Simulation summary

HSE06 hybrid DFT gives beta-ZnPrPO (R-3m) a lattice thermal conductivity in its best direction at 300 K by the Boltzmann equation in HSE06 of 10.94 W/(m K).
HSE06 hybrid DFT predicts that BeZn2O3 (Imm2) has a lattice thermal conductivity in its best direction at 300 K by the Boltzmann equation in HSE06 of 23.41 W/(m K).
HSE06 hybrid DFT gives spinel Mg2GeO4 (temperature: 300) a lattice thermal conductivity in its best direction at 300 K by the Boltzmann equation in HSE06 of 31.18 W/(m K), a mean lattice thermal conductivity with one isotope of each element at 300 K by the Boltzmann equation in HSE06 of 32.39 W/(m K), a share of the heat-carrying phonons' scattering that is by four-phonon collisions at 300 K by the Boltzmann equation in HSE06 of 2.6 %, a free path beyond which half of the heat is carried at 300 K by the Boltzmann equation in HSE06 of 110.5 nm, a lattice thermal conductivity along a at 300 K by the Boltzmann equation in HSE06 of 31.18 W/(m K) and a lattice thermal conductivity along b at 300 K by the Boltzmann equation in HSE06 of 31.18 W/(m K).